First-principles data

Task: estimate the DFT-r2SCAN result for CuNiGeS₄ (Imma).
Answer: saturation magnetic polarisation Js 0.099 T and spin polarization at the Fermi level 100 %